compound	space group	case	theory	remark	result
Sr2InGaS5	Cmc21	-	DFT (r2SCAN)	-	average volume of strontium atoms by Bader partitioning 18.7 Å³; average volume of indium atoms by Bader partitioning 15.7 Å³; average volume of gallium atoms by Bader partitioning 12.3 Å³; average volume of sulfur atoms by Bader partitioning 29.1 Å³
Ca2Fe3O8	P-1	-	hybrid DFT (HSE06)	-	maximum absolute site-projected moment within Fe spheres 3.66 μB
Mg2ZnSeS2	Cmc21	vacancy on the zinc sublattice	r2SCAN with HSE06 band edges	-	zero-phonon line energy E_ZPL for capture of an electron by the defect with charge -1 2.09 eV; relaxation energy E_rel (electron capture, initial charge -1) 0.41 eV; mean phonon energy of the q → q − 1 electron-capture transition with q = -1 34 meV; lower bound on the Huang–Rhys factor S for electron capture in charge state -1 12.1; classical barrier for nonradiative electron capture in the -1 charge state 1.73 eV; free-to-bound emission peak (radiative electron capture, initial q = -1) 1.68 eV
pyrochlore Y2Hf2O7 (110)	-	-	r2SCAN+rVV10	-	valence band maximum below the vacuum level 5.8 eV
ScB2C2 (001)	Pbam	Sc termination above B2C2 and, on the other side, B2C2 termination above Sc	DFT (r2SCAN)	-	average surface energy of the two slab faces 2.24 J m-2; mean tensile surface stress averaged over in-plane directions 1.2 N/m
YCuOS	Pmmn	-	hybrid DFT (HSE06)	-	calculated E_g^dir 2.52 eV; calculated E_g^SOC 2.51 eV
PtHg4	Im-3m	-	r2SCAN + spin-orbit coupling	The undoped crystal's own electrons and holes change the coefficient by 10 μV/K or more up to 10²¹ per cm³ at 300 K, up to 10²¹ at 600 K and up to 10²¹ at 900 K, and the second set's often at heavier doping and lower temperature too. Those values hang on the overlap, and on giving electrons and holes the same relaxation time. HSE06 gives these bands no gap	thermopower of the undoped material at room temperature assuming DOS-proportional scattering 3 uV/K; thermopower of the undoped material at 600 K assuming DOS-proportional scattering 6 uV/K; thermopower of the undoped material at 900 K assuming DOS-proportional scattering 3 uV/K
Fm-3m NbN(100) on Pnma Cs2S(001)	-	-	r2SCAN+rVV10 with HSE06 band edges	this method failed a lab check: a barrier's change between two metals on one substrate	electron barrier height 1.14 eV; hole barrier height 2.08 eV
MgSi12O24	P1	without spin polarization	DFT (r2SCAN)	-	mass density 2.52 g/cm³; energy of cohesion 6.27 eV per atom
CaIrGaSn (110)	Cmc21	t_film = 11.8 Å	DFT (r2SCAN)	-	average nearest-neighbor distance 2.665 angstrom; slab thickness between the outermost nuclei 10.90 angstrom; minimum interatomic distance 2.466 angstrom
Na2MnTeO6	R3	Fe substituting for Mn, 1 in 4	DFT (r2SCAN)	doubtful	ΔE_sub 2.5 eV
ThScRh8B8 (001)	P-4m2	-	DFT (r2SCAN)	-	molecular CH4 adsorption energy (DFT, r2SCAN) -0.23 eV
Y3Cu5	Cmcm	-	DFT (r2SCAN)	-	average volume of yttrium atoms by Bader partitioning 16.6 Å³; average volume of copper atoms by Bader partitioning 20.0 Å³
InGa2AlSb4	C2/m	-	DFT (PBEsol)	-	average DOS within approximately ±0.2 eV of the Fermi level 0.511 states/eV per atom; Hill shear modulus 16.91 GPa; Hill-averaged Young's modulus 46.39 GPa; Poisson's ratio (Voigt–Reuss–Hill average) 0.371; polycrystalline longitudinal sound velocity 3.553 km/s; polycrystalline transverse sound velocity 1.606 km/s
Zn3In2Se6	R3	F on Se's site, site 9b at 0.04 0.37 0.46	hybrid DFT (HSE06)	-	transition level (-1/+1) above E_v 1.32 eV; transition level (-1/+1) below E_c 0.56 eV
Rh2FeGa	P4/mmm	-	DFT (r2SCAN)	-	absolute value of the nuclear quadrupole coupling constant of gallium 8.90 MHz; frequency of the uppermost Ga NQR line 4.45 MHz
Pnma CaZrO3(100) on Pm-3m TlBr(110)	-	-	r2SCAN+rVV10 with HSE06 band edges	-	E_v(CaZrO3) - E_v(TlBr) -1.54 eV; E_c(CaZrO3) - E_c(TlBr) 2.25 eV
BeZnSi2P4	I-42m	-	DFT (r2SCAN)	-	V/N 18 A^3/atom
Pt3Al	I4/mcm	Cu substituting for Al, 1 in 8	DFT (r2SCAN)	-	average DOS within approximately ±0.4 eV of the Fermi level 0.604 states/eV per atom
Sr2CoPdAs4	Amm2	-	DFT (r2SCAN)	-	3d orbital population per Co atom (occupied states) 7.9; mean energy of the filled cobalt 3d states measured from the Fermi level -1.98 eV; 4d orbital population per Pd atom (occupied states) 9.3; mean energy of the filled palladium 4d states measured from the Fermi level -3.63 eV; 4s orbital population per As atom (occupied states) 1.7; mean energy of the filled arsenic 4s states measured from the Fermi level -11.15 eV
PtSe	P42/m	neutral neon in an interstitial position, 32-atom supercell, Se-rich conditions	PET-MAD-S 1.6 (machine-learned potential)	-	E_f 2.7 eV
NbFeCoIr	Pmmm	-	DFT (r2SCAN)	-	elastic constant C11 240 GPa; elastic constant C12 170 GPa; elastic constant C13 172 GPa; elastic constant C22 366 GPa; elastic constant C23 211 GPa; elastic constant C33 331 GPa
GaNbO4	C2/m	p-type carriers	HSE06 + spin-orbit coupling	-	max. power factor/τ (T = 300 K) 20 ×10¹⁰ W/(m K² s); max. power factor/τ (T = 600 K) 35 ×10¹⁰ W/(m K² s); max. power factor/τ (T = 900 K) 43 ×10¹⁰ W/(m K² s)
CuCd2AlTe4	I-42m	-	PET-MAD-S 1.6 (machine-learned potential)	-	heat of formation -0.5 eV per atom